Simulation summary

r²SCAN+rVV10 run on C8H20ClLiO8 (C2/c) finished: energy separation between the two highest valence bands = 0.00 eV
r²SCAN with HSE06 band edges run on Ca3TeO6 (P21/c), interstitial Ca (remark: further charges may be stable) finished: transition level ε(0/2+) measured from the VBM = 3.73 eV, transition level ε(0/2+) measured down from the CBM = 1.72 eV
r²SCAN with HSE06 band edges run on 2H-CuScO2 (P63/mmc), native oxygen interstitial finished: zero-phonon line for electron capture in charge state 0 = 2.03 eV, E_rel (e⁻ capture at q = 0) = 0.46 eV, avg. phonon energy (e⁻ capture at q = 0) = 52 meV, classical electron capture barrier for charge state 0 = 1.34 eV, PL peak position for radiative electron capture by the 0 charge state = 1.57 eV, emission linewidth at room temperature for electron capture by the 0 charge state = 0.42 eV
r²SCAN run on Hf2CuZn3 (Fmmm) finished: energy width ΔE of the hyperbolic window = 0.00 eV, ⟨ε2^inter⟩ (800–2500 nm) = 16
r²SCAN with HSE06 band edges run on CaGe4O9 (C2), native germanium interstitial, in the growth that favours it most finished: formation energy for EF in the middle of the band gap = -0.11 eV
r²SCAN+rVV10 run on Ca5As4 (Cmce) finished: average Ca vibrational frequency ωav = 171 cm⁻¹, average As vibrational frequency ωav = 134 cm⁻¹
HISS+SOC run on Pb4SnSe5 (C2/m), (110) facet, 8.1 Å film finished: surface electron affinity χ = 3.82 eV
r²SCAN run on Zr2NiAl5 (Pbam) finished: ħω_p = 3.58 eV, root mean square (RMS) electron velocity on the Fermi surface = 5.00 ×10⁵ m/s, resistivity–mean free path product (ρλ) = 20.3 ×10⁻¹⁶ Ω m², ωp,min = 3.31 eV, maximum Drude plasma frequency = 3.98 eV, ρλ product along the best axis = 16.2 ×10⁻¹⁶ Ω m²